Sc2ZrPt2 (P4/mbm) | DFT-r2SCAN | N(EF) including spin-orbit coupling 0.94 per eV per atom | cohesive energy including spin-orbit coupling 5.78 eV per atom
Pr6N3S4Br (Pnma) | DFT-r2SCAN | modulus of rigidity 38.8 GPa | modulus of elasticity 99.4 GPa | Poisson's ratio σ 0.28 | density ρ 5.59 g/cm^3 | bulk modulus 75.6 GPa | universal anisotropy factor AU 0.17
rhombohedral gallium(III) fluoride, copper in an interstitial position (Cu_i), in the growth environment that most promotes this defect | r2SCAN with HSE06 band edges (remark: further charges may be stable) | energy of defect formation with the Fermi level at the gap centre 0.54 eV
PbF2(111) (Fm-3m)/Cs2PtCl6(111) (Fm-3m) stack | r2SCAN+rVV10 with HSE06 band edges | valence-band offset (PbF2 minus Cs2PtCl6) 0.150 eV | conduction-band offset (PbF2 minus Cs2PtCl6) 2.42 eV
Ca2PtZn2 (Immm) | DFT (LDA) | calculated bandgap energy 0.0 eV
Sr2CuFeO3Se (P4/nmm) | DFT-PBEsol | heat of formation -1.8 eV per atom
PdCuGaO4 (Imma), neutral copper antisite on the palladium site (Cu_Pd), relative to the pure elements, supercell of 28 atoms | DFT (LDA) (remark: doubtful: it includes the strain energy of another functional's geometry) | defect formation enthalpy ΔHf 0.4 eV
Ti3Ta2Nb2Ru7 (Pm), neutral ruthenium-site vacancy (V_Ru) (site 3 of 7), relative to the pure elements, supercell of 28 atoms | BEEF-vdW (remark: doubtful: it includes the strain energy of another functional's geometry) | defect formation enthalpy ΔHf 2.2 eV
YPd4CuZn2 (R-3m) | DFT-r2SCAN | occupation n_4d per Y atom 2.1 | yttrium 4d band centre (filled states only, Fermi level at zero) -2.81 eV | occupation n_4d per Pd atom 9.5 | palladium 4d band centre (filled states only, Fermi level at zero) -3.24 eV | occupation n_3d per Cu atom 9.8 | copper 3d band centre (filled states only, Fermi level at zero) -2.50 eV
zinc monosulfide (P3m1), aluminum dopant on a zinc site (Al_Zn), Wyck. 1b, frac. coords. 1/3 2/3 0.38 | r2SCAN with HSE06 band edges | trap level Et − Ev (+1/0) 3.35 eV | trap depth Ec − Et (+1/0) 0.04 eV [experiment: ZnS (phase not stated): defect level below the conduction band = 180 meV (for Al, donor), defect level below the conduction band = 100 meV (for Al, donor)]
Ba2CaPd3O6 (Fmmm), (001) surface, ending in half a plane of Ba over 2 O, from the bulk band edges | DFT-r2SCAN | surface EA 0.6 eV
C9H9N3O2 (P-1) | r2SCAN+rVV10 shifted to the HSE06 gap | calculated excess of the optical onset over the energy gap 0.05 eV | photon energy at which the direct absorption coefficient reaches 10 μm⁻¹ 2.63 eV | coefficient of direct absorption for 589 nm light 0.00 per μm | ideal solar cell efficiency for a 0.5 μm thick absorber with direct absorption only 13.3 %
C17H18N4S (P-1) | r2SCAN+rVV10 | mean net atomic charge of C from Bader analysis 0.09 e | mean net atomic charge of H from Bader analysis 0.10 e | mean net atomic charge of N from Bader analysis -0.82 e | mean net atomic charge of S from Bader analysis -0.02 e
Na2Fe(SO4)F3 (P2_1/m) | r2SCAN+U | gravimetric heat capacity at constant volume (298 K) 0.810 J/g·K
K3PmDy2O6 (C2/m) | DFT-r2SCAN | electron effective mass me* at 6° to [101] 0.67 m_0 | electron effective mass me* along the b direction 0.70 m_0 | electron effective mass me* at 10° to [10−1] 0.72 m_0
TaSn2 (Fddd) | DFT-r2SCAN | unscreened plasma frequency 3.52 eV | root-mean-square Fermi velocity 4.57 ×10⁵ m/s | ρλ 19.2 ×10⁻¹⁶ Ω m² | smallest intraband plasma frequency 3.17 eV | largest intraband plasma frequency 3.90 eV | figure of merit ρλ along the optimal transport axis 15.5 ×10⁻¹⁶ Ω m²